| formula | space group | theory | result |
|---|---|---|---|
| La₂AsTe | P4/mmm, No. 123 | PBEsol | unit cell volume (4 atoms) 122.3 Å³ |
| zincblende aluminum antimonide | - | LAK | unit cell volume (Z = 4) 246.2 Å³ |
| Al₂NP | R3m, No. 160 | LDA | unit cell volume (hexagonal axes, 12 atoms) 175.8 Å³ |
| indium arsenide | P4/mmm, No. 123 | SCAN | unit cell volume (2 atoms) 46.34 Å³ |
| tin dioxide | I4̄2d, No. 122 | Hartree-Fock | unit cell volume (12 atoms) 307.2 Å³ |
| GaAl2Ge2As3 | R3m | r²SCAN | unit cell volume (hexagonal axes) 549.8 Å³; number of formula units Z 3 |
| Cs₄KBr₅ | I4̄m2, No. 119 | r2SCAN+rVV10 | unit cell volume 793.2 Å³; number of formula units Z 2 |
| Sc2ZrTi3Nb2C8 | C2/m | HSE06 | unit cell volume 356.7 Å³; number of atoms in the cell 32 |
| CdI2-type magnesium iodide | - | vdW-DF-cx | unit cell volume (Z = 1) 102.4 Å³ |
| α-sodium metavanadate | - | revPBE+D3 | unit cell volume 554.0 Å³; number of atoms in the cell 40; volume per atom 13.85 Å³ |
| ferroelectric LiNbO3 | R3c | r2SCAN+D3 | unit cell volume (hexagonal axes, Z = 6) 312.9 Å³ |
| BaMgInGa₂ | F222, No. 22 | r²SCAN | unit cell volume 1523 Å³; number of atoms in the cell 60; volume per atom 25.38 Å³ |
| GeSi3O8 | Cmmm | PET-MAD-S 1.6 (machine-learned potential) | unit cell volume (24 atoms) 195.8 Å³ |
| V₄Zn | I4/mmm, No. 139 | r²SCAN | unit cell volume 137.4 Å³; number of atoms in the cell 10 |
| B1 niobium carbide | - | r²SCAN | unit cell volume 89.99 Å³; number of atoms in the cell 8; volume per atom 11.25 Å³ |
| MgZr₃Rh₂ | P4mm, No. 99 | r²SCAN | unit cell volume (6 atoms) 113.2 Å³ |
| Ca₄SbB₃O₁₀ | Cm, No. 8 | MACE-MPA-0 (machine-learned potential) | unit cell volume (Z = 2) 472.7 Å³; volume per atom 13.13 Å³ |
| Sc₃FeSn₃ | C2/m, No. 12 | r²SCAN | unit cell volume (Z = 4) 617.1 Å³ |
| copper disulfide | R3̄m, No. 166 | r2SCAN+D3(BJ)-ATM | unit cell volume (hexagonal axes) 152.3 Å³; number of formula units Z 3; volume per atom 16.93 Å³ |
| Ca₂Pb₂AsP | P4mm, No. 99 | r²SCAN | unit cell volume 169.0 Å³; number of formula units Z 1; volume per atom 28.16 Å³ |
| SrPb₂Cl₆ | P31m, No. 157 | r2SCAN+rVV10 | unit cell volume (Z = 1) 228.3 Å³ |
| ZrGaSi2 | I4/mmm | PET-OMAD-S (machine-learned potential) | unit cell volume (8 atoms) 125.9 Å³ |
| TaNbN | P4/nmm, No. 129 | PET-OMat-S (machine-learned potential) | unit cell volume (Z = 2) 80.18 Å³; volume per atom 13.36 Å³ |
| cesium tetrafluoroarsenate(III) | P2₁, No. 4 | PBE0 | unit cell volume (12 atoms) 266.2 Å³ |